K2Si2O5 (Aea2); r²SCAN; volume of the conventional unit cell 576.0 Å³; number of formula units Z 4; volume per atom 16.00 Å³
TaHfGe (I4/mmm); r²SCAN; cell volume (Z = 4) 218.4 Å³; volume per atom 18.20 Å³
Rh2Ti2Y (I4/mmm); r²SCAN; unit cell volume (10 atoms) 189.9 Å³; volume per atom 18.99 Å³
C24H26N2O14Zn2 (P-1); r2SCAN+rVV10; cell volume V 627.0 Å³; number of atoms in the cell 68; volume per atom 9.220 Å³